According to r2SCAN, BaIn2O4 in Pnma (remark: without LO-TO splitting) has a highest-frequency Γ mode without LO–TO splitting of 554 cm⁻¹. According to r2SCAN+rVV10, AgInBr4 in P-42c has an energy above the ground-state hull of 61 meV atom⁻¹, a crystal binding energy relative to isolated atoms of 2.71 eV atom⁻¹ and a density of 4.55 g cm⁻³. At the r2SCAN+rVV10 level, monolayer HfSe2 stacked on monolayer BiTeI shows an interlayer adhesion energy of 11.71 meV Å⁻² and an interfacial distance of 3.575 Å. According to HSE06, Sc2ZrN3(001) surface in Immm (t_film = 9.5 Å) (remark: doubtful: it includes the strain energy of another functional's geometry) has a surface energy σ of 2.78 J m-2.